First-principles data

With r²SCAN, we obtain for intermetallic CaIrZnGa (space group C2/m) an electronic DOS at the Fermi energy of 0.37 per eV per atom.
With r²SCAN, we obtain for the zirconium zinc silicide Zr5Zn4Si4 (space group I4/m) an electronic DOS at the Fermi energy of 0.32 per eV per atom.
With r²SCAN, we obtain for MgPd7Se2 (space group I4/mmm) an electronic DOS at the Fermi energy of 0.73 per eV per atom.
With r2SCAN+rVV10, we obtain for AlSi2Te6 (space group C2/c) an electronic DOS at the Fermi energy of 0.29 per eV per atom.
Calculations on intermetallic PdPtZn (space group Cm) with r²SCAN yield an electronic DOS at the Fermi energy of 0.47 per eV per atom.
With r²SCAN, we obtain for Y2Ti4Al3N3 (space group C2/c) an electronic DOS at the Fermi energy of 0.50 per eV per atom.
Calculations on Na3Pu3VS8 (space group R-3m) with r²SCAN yield an electronic DOS at the Fermi energy of 0.51 per eV per atom.
Calculations on intermetallic YPd6Sn (space group P4/mmm) with r²SCAN yield an electronic DOS at the Fermi energy of 0.21 per eV per atom.
Calculations on intermetallic MnRhPt6 (space group P4/mmm) with r²SCAN yield an electronic DOS at the Fermi energy of 1.29 per eV per atom.
With r²SCAN, we obtain for Pd7ZnSb2As2 (space group I4/mmm) an electronic DOS at the Fermi energy of 0.36 per eV per atom.
With r²SCAN, we obtain for intermetallic LaY2Ag4Sn4 (space group Immm) an electronic DOS at the Fermi energy of 0.22 per eV per atom.
With r²SCAN, we obtain for intermetallic RhPt3Cu2 (space group P4/mmm) an electronic DOS at the Fermi energy of 0.80 per eV per atom.
Calculations on intermetallic Mg4Ag15In (space group P4/mmm) with r²SCAN yield an electronic DOS at the Fermi energy of 0.29 per eV per atom.
With r²SCAN, we obtain for intermetallic SrAu4Al2 (space group I4/mmm) an electronic DOS at the Fermi energy of 0.31 per eV per atom.
With r²SCAN, we obtain for Y3PdPt2InSn2 (space group Amm2) an electronic DOS at the Fermi energy of 0.36 per eV per atom.
With r²SCAN, we obtain for Y5P4Se (space group Immm) an electronic DOS at the Fermi energy of 0.18 per eV per atom.